DFT results

* Zn₂InBi₂ in I4/mmm: r2SCAN+rVV10 shear modulus of elasticity 10.1 GPa, tensile modulus 27.8 GPa, ν 0.37, mass density 8.53 g/cm^3, bulk modulus (K) 36.9 GPa, universal anisotropy 2.8
* Bi₂ScRhO₆ in P2₁/c: r2SCAN meta-GGA shear modulus of elasticity 71.0 GPa, tensile modulus 188 GPa, ν 0.32, mass density 8.74 g/cm^3, bulk modulus (K) 178 GPa, universal anisotropy 0.25
* Zn2SnSiN4 in Pmn21: r2SCAN meta-GGA shear modulus of elasticity 93 GPa, tensile modulus 237 GPa
* Ti₃ON₃ in I4̄3m: r2SCAN meta-GGA shear modulus of elasticity 126 GPa, tensile modulus 305 GPa
* Mn₂VGe in P4/mmm: r2SCAN meta-GGA shear modulus of elasticity 60.9 GPa, tensile modulus 150 GPa, ν 0.23, mass density 6.88 g/cm^3, bulk modulus (K) 93.9 GPa, universal anisotropy 2.0
* PbTaSe2 in P-6m2: r2SCAN meta-GGA shear modulus of elasticity 24.0 GPa, tensile modulus 64.1 GPa, ν 0.34, mass density 9.25 g/cm^3, bulk modulus (K) 65.5 GPa, universal anisotropy 8.1
* AgRuF7 in P21/c: r2SCAN meta-GGA shear modulus of elasticity 6.2 GPa, tensile modulus 16.7 GPa, ν 0.34, mass density 4.40 g/cm^3, bulk modulus (K) 16.6 GPa, universal anisotropy 3.9
* Rb₂PdP₂ in Cmcm: r2SCAN+rVV10 shear modulus of elasticity 13 GPa, tensile modulus 34 GPa